Formula, Symmetry, Functional, Result
rock-salt SrO, Fm-3m, TPSS, unit cell volume (Z = 4) 139.1 Å³
MoCrFe, Imma, r2SCAN meta-GGA, cell volume (12 atoms) 152.5 Å³